compound; symmetry; system; theory; remark; result
Sr2Pd5Zn5; Pmmm; -; r2SCAN meta-GGA; metallic, and in good metals electrons carry most of the heat; "bulk over shear modulus 2.44; longitudinal sound speed 4.30 km/s; transverse sound speed 2.21 km/s; mean sound speed 2.48 km/s; Debye temperature 280 K; minimum lattice thermal conductivity 0.70 W/(m K)"
ZrTe4; P4/mcc; -; PBEsol + SOC; -; phonon energy below which half of the resistivity at 77 K lies 9.2 meV
glassy Se55Sb30Si15; -; -; r²SCAN with HSE06's shift; a learned potential made the glass; refractive index at 1550 nm 2.997
K4Ac3BiO8; R-3m; -; r2SCAN meta-GGA; -; "electron mass (in the ab plane) 5.6 m_e; electron mass (along c) 2.8 m_e"
CaV2O4; P2_1/m; -; r²SCAN+U; -; "electron density of states mass 11 m_e; effective density of conduction states at 300 K 9.3e+20 per cm³; distance to the next conduction band of its spin 0.00 eV; hole mass 4.5 m_e; hole density of states mass 7.8 m_e; effective density of valence states at 300 K 5.4e+20 per cm³"
Lu2Fe2O7; Fd-3m; -; r²SCAN+U; -; "absorption of a small sphere in water (400 to 700 nm) 12 μm²/μm³; absorption of a small sphere in water (700 to 1350 nm) 14 μm²/μm³"
alpha-GaN; -; fluorine interstitial paired with oxygen replacing nitrogen; HSE06 hybrid DFT; shallow levels aren't counted; lowest stable charge 0 e
schafarzikite-type ZnSb2O4; -; -; r2SCAN meta-GGA; -; formation energy -1.48 eV/atom
Y3BiO6; Cmc2_1; -; r2SCAN meta-GGA; -; "refractive indices for light polarised (along a) 2.114; refractive indices for light polarised (along b) 2.184; refractive indices for light polarised (along c) 2.244"
Ca3Ni6Pd2Pt; R-3m; -; r2SCAN meta-GGA; -; formation energy -0.34 eV/atom
Gd2SnH2; I4/mmm; -; r2SCAN meta-GGA; -; "mean Bader basin volume (Gd) 18.4 Å³; mean Bader basin volume (Sn) 36.0 Å³; mean Bader basin volume (H) 7.8 Å³"
Ca2RhNiZn; Imm2; -; GGA-PBEsol; -; elastic Debye temperature 311.6 K
Sr4Ca4Mg3Ag; P1; at 2 GPa; r2SCAN meta-GGA; doubtful: the cells may differ in a second way, such as a distortion that only some of them made, so their differences needn't come from the stated change; volume 35.1 Å³/atom
Ba4AgZn; P4/mmm; -; r²SCAN+rVV10; -; "states at the Fermi level per eV per atom of its element (Ba 5d) 1.04; states at the Fermi level per eV per atom of its element (Ag 4d) 0.041; states at the Fermi level per eV per atom of its element (Zn 3d) 0.007"
SrZn2CdGa; I4mm; -; PET-MAD-S 1.6 (machine-learned potential); -; lowest optical phonon at the zone centre (negative if imaginary) 48.97 cm⁻¹
SrIn2S4; Cccm; at 600 K; r²SCAN+rVV10; -; "lattice thermal conductivity within one 100 nm grain (a) 1.6 W/(m K); lattice thermal conductivity within one 100 nm grain (b) 0.79 W/(m K); lattice thermal conductivity within one 100 nm grain (c) 0.85 W/(m K)"
NaLuMgMoO6; P2_1; -; HSE06 hybrid DFT; -; calculated least direct gap 4.08 eV
Ca3WN3; P6_3/m; -; r2SCAN meta-GGA; -; "magnetisation 0.092 T; spin polarisation at Fermi level 78 %"
MgCd2SeTe2; P3m1; -; DFT-LDA; -; lowest optical phonon at the zone centre (negative if imaginary) 26.42 cm⁻¹
RhAs3; Im-3; -; AM05; -; "isotropic shear modulus 79.0 GPa; isotropic Young's modulus 197 GPa; isotropic Poisson's ratio 0.249; elastic constant C11 245 GPa; elastic constant C12 73.7 GPa; elastic constant C13 73.7 GPa"
Ca4TeSIBr; P2/m; -; PET-OMat-S (machine-learned potential); -; bulk modulus 28 GPa
HgCdTe2; I-42d; mobile electrons; HSE06 + SOC; -; "Seebeck coefficient at 300 K (doping 1e+18 per cm³) -130 μV/K; Seebeck coefficient at 300 K (doping 1e+19 per cm³) -42 μV/K"
GdZn2SiGe; P4/mmm; 1 + 1 superlattice; r2SCAN meta-GGA; -; "density of states within about 0.4 eV of the Fermi level 0.315 states/eV per atom; spin polarisation near the Fermi level -9.12 %; largest spin moment on one atom 6.842 μB"
anti-bixbyite Mg3N2; -; -; r2SCAN meta-GGA; -; "electrons per atom (filled shells, N 2p) 5.1; band centre from the valence band top (filled shells, N 2p) -1.39 eV"